Simulation summary

Within DFT-r2SCAN, tetragonal Ca₂Cu₄Zn₃Ga intermetallic in P4̄m2, tetragonal is found to have a states at the Fermi level of 0.42 per eV per atom.
Within r2SCAN+U, triclinic CsFeSbF₆ in P1, triclinic is found to have a magnetisation of 0.27 T.
monoclinic Er(OH)₂Cl in P2₁/m, monoclinic was studied in r2SCAN+rVV10 (remark: 4f levels left out), where its calculated band gap equals 5.25 eV.
Within DD-RSH-CAM, a S interstitial in hexagonal Sc₂O₂S in P6₃/mmc, hexagonal is found to have a transition level above valence band (+2/+1) of 0.84 eV, a transition level below conduction band (+2/+1) of 2.96 eV, a transition level above valence band (+1/0) of 1.06 eV and a transition level below conduction band (+1/0) of 2.75 eV.
Within DFT-PBEsol, orthorhombic Mg₆Cu₂AuBi₃ intermetallic in Immm, orthorhombic is found to have a calculated band gap of 0.00 eV.
Within DFT-r2SCAN, orthorhombic Y₃Ga₃Si (yttrium gallium silicide) in Imm2, orthorhombic is found to have a mean Bader charge (Y) of 1.56 e, a mean Bader charge (Ga) of -1.17 e and a mean Bader charge (Si) of -1.18 e.
Within DFT-r2SCAN, rhombohedral Sc₄RuRh₂ intermetallic in R3̄m, rhombohedral is found to have a mean Bader charge (Sc) of 1.47 e, a mean Bader charge (Ru) of -1.53 e and a mean Bader charge (Rh) of -2.18 e.
cubic LiCaCoH₆ (lithium calcium cobalt hydride) in F4̄3m, cubic (-1% biaxial strain in the (110) plane) was studied in DFT-PBEsol, where its volume equals 8.2 Å³ per atom.
monoclinic Ba₂BiUS₆ (barium bismuth uranium sulfide) in C2/m, monoclinic was studied in DFT-HSE06, where its calculated least direct gap equals 2.20 eV.
hexagonal AgCuFe₂O₄ (silver copper iron oxide) in P6̄m2, hexagonal was studied in DFT-HSE06, where its sizes of the largest moments within atomic spheres (Fe) equals 4.05 μB and its sizes of the largest moments within atomic spheres (O) equals 0.28 μB.
tetragonal K₂HgSe₂ (potassium mercury selenide) in I4/mmm, tetragonal was studied in DFT-r2SCAN, where its formation energy equals -1.00 eV per atom.
Within DFT-r2SCAN, tetragonal BaSr₂Pt₂ intermetallic in P4/mbm, tetragonal is found to have a wavelength (dip in reflectance) of 400 nm and a reflectance (dip in reflectance) of 37 %.
Within DFT-r2SCAN, trigonal Sc₄Pt₂Zn₃ intermetallic in P3̄m1, trigonal (remark: metallic, and in good metals electrons carry most of the heat) is found to have a bulk over shear modulus of 2.79, a longitudinal sound speed of 4.34 km/s, a transverse sound speed of 2.13 km/s, a mean sound speed of 2.40 km/s, a Debye temperature of 272 K and a minimum lattice thermal conductivity of 0.70 W/(m K).
Within DFT-HSE06, trigonal CaMgS₂ (calcium magnesium sulfide) in P3m1, trigonal is found to have a calculated least direct gap of 3.80 eV.
Within MACE-MPA-0 (machine-learned potential), tetragonal CdSc₂O₄ (cadmium scandium oxide) in P4̄2m, tetragonal is found to have a volume of 17.2 Å³ per atom.
Within DFT-r2SCAN, melt-quenched amorphous Si₀.₅₃B₀.₃Al₀.₁₇O₁.₇₇ (remark: a learned potential made the glass) is found to have a static dielectric constant of 4.003.
Within DFT-r2SCAN, tetragonal ordered Ba₀.₇₅Sr₀.₂Ca₀.₀₅ in P4/mmm, tetragonal is found to have a field gradient's asymmetry (Ca) of 0.00.
Rb3Cu2CoF9 in C2 was studied in r2SCAN+U, where its field gradient Vzz (Cu) equals -23.3 ×10²¹ V/m², its field gradient's asymmetry (Cu) equals 0.66, its quadrupole coupling size (Cu) equals 124 MHz, its highest NQR line (Cu) equals 66.1 MHz, its field gradient Vzz (Co) equals 9.05 ×10²¹ V/m² and its field gradient's asymmetry (Co) equals 0.12.
Sr3Si4 in Immm was studied in DFT-r2SCAN, where its elastic constant (C11) equals 109 GPa, its elastic constant (C12) equals 30.6 GPa, its elastic constant (C13) equals 28.7 GPa, its elastic constant (C22) equals 91.7 GPa, its elastic constant (C23) equals 25.6 GPa and its elastic constant (C33) equals 105 GPa.
PtPd2NiGe4 in Pm (+1.5% uniaxial strain along [001]) was studied in WC, where its volume equals 15.6 Å³ per atom.
Within DFT-r2SCAN, SrPd8Zn4 in I4/mmm is found to have a volume of 15.8 Å³ per atom.
tetragonal Mg₂TiFeRh₄ intermetallic in P4/mmm, tetragonal was studied in DFT-r2SCAN, where its resistivity times mean free path along worst axis equals 29.1 ×10⁻¹⁶ Ω m² and its spin polarisation of current equals 42 %.
Within DFT-r2SCAN, rhombohedral Sc₂RhZn₁₆ intermetallic in R3m, rhombohedral is found to have an interband ε2 (0.5 eV) of 131, an interband ε2 (0.75 eV) of 74, an interband ε2 (1 eV) of 47, an interband ε2 (1.25 eV) of 31, an interband ε2 (1.5 eV) of 22 and an interband ε2 (2 eV) of 20.
Pb2SiGe3 in Cm was studied in PBEsol+SOC (remark: doubtful: it includes the strain energy of another functional's geometry), where its formation energy equals 0.24 eV per atom.
Within DFT-r2SCAN, orthorhombic Ti₄MoCo intermetallic in Cmmm, orthorhombic (remark: 27% if the elements aren't told apart) is found to have a share of the equilibrium shape on its main form of face of 20 %.
Within DFT-HSE06, ilmenite-type CuVO3 in R-3 is found to have a calculated least direct gap of 1.84 eV, a density of 5.29 g/cm³ and an energy above competing phases of 123 meV/atom.
Within DFT-r2SCAN, a Sr-for-Hf substitution paired with a Sc-for-Hf substitution in orthorhombic HfO₂ (hafnium oxide) in Pca2₁, orthorhombic (remark: the host may rearrange around Sc_Hf–Sr_Hf(+1)) is found to have a transition level above valence band (+1/0) of 0.04 eV.
Within r2SCAN+rVV10, the (100) surface of Sc3Te4 in C2/m (ending in half a plane of Sc over Te, Te, Sc and Sc) is found to have a work function of 2.92 eV.
Within rVV10, monoclinic HfZrS₂Te₂ in Cm, monoclinic (+1% biaxial strain in the (100) plane) (remark: without LO-TO splitting) is found to have a highest zone-center phonon frequency of 289 cm⁻¹.
tetragonal RaHAt in P4/nmm, tetragonal was studied in DFT-HSE06, where its calculated least direct gap equals 3.66 eV, its calculated band gap with spin-orbit coupling equals 3.06 eV and its calculated least direct gap with spin-orbit coupling equals 3.06 eV.
monoclinic Mg₄RhAu intermetallic in C2/m, monoclinic was studied in DFT-r2SCAN, where its field gradient Vzz (Rh) equals 3.06 ×10²¹ V/m².
Within r2SCAN+rVV10, cubic Rb₂LiCmCl₆ in Fm3̄m, cubic is found to have a mean Bader charge (Rb) of 0.89 e, a mean Bader charge (Li) of 0.91 e, a mean Bader charge (Cm) of 2.02 e and a mean Bader charge (Cl) of -0.79 e.